Formula & Symmetry & Theory & Result \\
\hline
B2NP & P3m1 & r2SCAN+rVV10 & conventional cell volume 132.1 Å³; number of formula units Z 3 \\
Ta4Pd2C3 & P-3m1 & r2SCAN & volume of the conventional unit cell 117.5 Å³; number of atoms in the cell 9; volume per atom 13.06 Å³ \\